Computed values

DFT (PBEsol) run on calcium cobalt selenide CaCo2Se4 in Fd-3m finished: unit cell volume = 1160 Å³, number of atoms in the cell = 56